Simulation summary

| Formula | Symmetry | Functional | Result |
|---|---|---|---|
| Mn2ErO5 | Pbam, orthorhombic | r2SCAN+U shifted to the HSE06 gap | RI at 589 nm (along a) 2.25; n_b(589 nm) 2.38; refractive index n_c at 589 nm 2.43 |
| Ru2AuO3F6 | Cm, monoclinic | r2SCAN shifted to the HSE06 gap | principal refractive index at 589 nm (axis nearly normal to the ab plane) 2.87; refractive index n at 7° from [100] (λ = 589 nm) 3.38; n_b(589 nm) 3.85 |
| Bi2YLi3Se6 | C2/m, monoclinic | r2SCAN shifted to the HSE06 gap + SOC | refractive index at 589 nm normal to the ab plane 3.78; RI at 589 nm (along a) 4.38; n_b(589 nm) 4.45 |
| WTi2CaO8 | C2/m, monoclinic | r2SCAN shifted to the HSE06 gap | refractive index n at 25° from [100] (λ = 589 nm) 2.29; n_b(589 nm) 2.37; n (λ = 589 nm, E at 30° to c) 2.41 |
| Zn4V2O9 | P-3c1 | r2SCAN shifted to the HSE06 gap | n_o(589 nm) 2.60; refractive index n_c at 589 nm 2.40 |
| MgCo2P2O8F2 | P-1, triclinic | r2SCAN+U shifted to the HSE06 gap | n (λ = 589 nm, E at 60° to c) 1.83; refractive index for 589 nm light polarised at an angle of 34° to the b-axis 2.21; n (λ = 589 nm, E at 30° to c) 2.35 |
| Bi6SeO12 | R-3, rhombohedral | r2SCAN shifted to the HSE06 gap | n_o(589 nm) 2.42; refractive index n_c at 589 nm 2.60 |
| Sn2CeNaCl8 | P-1, triclinic | r2SCAN+U shifted to the HSE06 gap | refractive index n at 35° from [100] (λ = 589 nm) 1.78; refractive index for 589 nm light polarised at an angle of 44° to the b-axis 1.81; n (λ = 589 nm, E at 29° to c) 1.83 |
| CaHfP2O8 | C2/m, monoclinic | r2SCAN shifted to the HSE06 gap | n_b(589 nm) 1.67; refractive index n at 40° from [100] (λ = 589 nm) 1.70; n (λ = 589 nm, E at 41° to c) 1.72 |
| SnSr3Br8 | C222, orthorhombic | r2SCAN+rVV10 shifted to the HSE06 gap | RI at 589 nm (along a) 1.85; n_b(589 nm) 1.87; refractive index n_c at 589 nm 1.89 |
| RhSeF | C2/m | r2SCAN+rVV10 shifted to the HSE06 gap | refractive index n at 61° from [100] (λ = 589 nm) 2.81; n_b(589 nm) 3.48; n (λ = 589 nm, E at 26° to c) 3.78 |
| Li4TeO5 | P-1, triclinic | r2SCAN shifted to the HSE06 gap | refractive index for 589 nm light polarised at an angle of 33° to the b-axis 1.79; refractive index n at 37° from [100] (λ = 589 nm) 1.81; n (λ = 589 nm, E at 41° to c) 1.82 |